DFT results

When C₂H₉N₄O₄As (Cc) is calculated with HSE06+BSE, the binding energy of the lowest direct exciton is 2.574 eV, the energy of the lowest bright exciton is 4.785 eV and the refractive index at 589 nm with excitons is 1.760. When BCl₂F (Cmcm) (at 6 GPa) is calculated with HSE06+BSE, the binding energy of the lowest direct exciton is 2.264 eV, the energy of the lowest bright exciton is 5.160 eV and the refractive index at 589 nm with excitons is 1.814. We ran G0W0+BSE on Cl₅N₂P (P1) (at 1.5 GPa) and found that its binding energy of the lowest direct exciton is 2.614 eV, its energy of the lowest bright exciton is 5.077 eV and its refractive index at 589 nm with excitons is 1.659. When YNbO₄ (yttrium orthoniobate) (Cmmm) is calculated with G0W0+BSE, the binding energy of the lowest direct exciton is 0.865 eV and the refractive index at 589 nm with excitons is 2.255. When Ca₂P₂O₇ (dicalcium pyrophosphate) (C2/m) is calculated with HSE06+BSE, the binding energy of the lowest direct exciton is 1.065 eV, the energy of the lowest bright exciton is 6.324 eV and the refractive index at 589 nm with excitons is 1.680. Experiment gives Ca2P2O7 (phase not stated) a refractive index of 1.585 (at 589 nm). We ran HSE06+BSE on double perovskite LiBa2ReO6 (Fm-3m) and found that its binding energy of the lowest direct exciton is 1.247 eV and its energy of the lowest bright exciton is 2.572 eV. When CaHfO₃ (calcium hafnium oxide) (R3c) is calculated with HSE06+BSE, the binding energy of the lowest direct exciton is 0.823 eV, the energy of the lowest bright exciton is 5.782 eV and the refractive index at 589 nm with excitons is 2.034. We ran HSE06+BSE on CH7Al3O (P-1) (on the lattice of CH7Ga3O) and found that its binding energy of the lowest direct exciton is 0.879 eV and its energy of the lowest bright exciton is 2.218 eV. When CLaN₂O₂Sc (P3m1) is calculated with HSE06+BSE (remark: doubtful), the binding energy of the lowest direct exciton is 0.490 eV and the refractive index at 589 nm with excitons is 2.188. When COSe (R3m) (cell parameters taken from COS) is calculated with HSE06+BSE, the binding energy of the lowest direct exciton is 3.286 eV and the energy of the lowest bright exciton is 4.244 eV. We ran HSE06+BSE on CaFHO (Pmn2₁) and found that its binding energy of the lowest direct exciton is 1.283 eV, its energy of the lowest bright exciton is 5.660 eV and its refractive index at 589 nm with excitons is 1.558. We ran G0W0+BSE on H₈Si (I4̄m2) (at 1 GPa) and found that its binding energy of the lowest direct exciton is 2.133 eV, its energy of the lowest bright exciton is 9.097 eV and its refractive index at 589 nm with excitons is 1.543. We ran HSE06+BSE on SrC₂ (strontium acetylide) (C2/m) and found that its binding energy of the lowest direct exciton is 0.883 eV and its refractive index at 589 nm with excitons is 1.976. When M'-LuTaO4 (P2/c) (+2% biaxial strain in the (100) plane, other dimensions held) is calculated with HSE06+BSE (remark: doubtful), the binding energy of the lowest direct exciton is 1.112 eV, the energy of the lowest bright exciton is 4.964 eV and the refractive index at 589 nm with excitons is 2.187. When KAgTiF6 (P312) (on the lattice of KAgZrF6) is calculated with HSE06+BSE, the binding energy of the lowest direct exciton is 2.601 eV and the energy of the lowest bright exciton is 2.226 eV. We ran HSE06+BSE on O₈P₂PbZr (C2/m) (cell parameters taken from BaZrP₂O₈) and found that its binding energy of the lowest direct exciton is 0.922 eV, its energy of the lowest bright exciton is 4.781 eV and its refractive index at 589 nm with excitons is 1.930. When MgO₃V (Cmcm) (biaxially strained by -3% in the (010) plane, cell otherwise fixed) is calculated with HSE06+BSE, the binding energy of the lowest direct exciton is 3.227 eV and the energy of the lowest bright exciton is 2.754 eV. When C₃N₄Si (Pm) is calculated with HSE06+BSE, the binding energy of the lowest direct exciton is 0.339 eV, the energy of the lowest bright exciton is 3.997 eV and the refractive index at 589 nm with excitons is 2.363. We ran HSE06+BSE on BMgN₂Na (I4̄m2) (-2.25% [001] uniaxial strain) and found that its binding energy of the lowest direct exciton is 1.173 eV, its energy of the lowest bright exciton is 3.382 eV and its refractive index at 589 nm with excitons is 1.896. We ran G0W0+BSE on Mg2NiO3 (P-3m1) and found that its binding energy of the lowest direct exciton is 5.210 eV and its energy of the lowest bright exciton is 5.081 eV. When Cs₂O₈PbSe₂ (R3̄m) is calculated with HSE06+BSE, the binding energy of the lowest direct exciton is 1.510 eV, the energy of the lowest bright exciton is 4.076 eV and the refractive index at 589 nm with excitons is 1.929. We ran HSE06+BSE on CH₃SiNO (Pnma) ((001) plane strained biaxially by -1%) and found that its binding energy of the lowest direct exciton is 2.921 eV, its energy of the lowest bright exciton is 6.142 eV and its refractive index at 589 nm with excitons is 1.680. When Ge₄H₁₁NO₂Te (Pmn2₁) is calculated with HSE06+BSE, the binding energy of the lowest direct exciton is 1.295 eV and the energy of the lowest bright exciton is 2.804 eV. We ran HSE06+BSE on Bi₂CsF₇ (Cmmm) (uniaxial [001] strain of +1.5%, laterally clamped) and found that its binding energy of the lowest direct exciton is 0.981 eV, its energy of the lowest bright exciton is 3.824 eV and its refractive index at 589 nm with excitons is 1.893.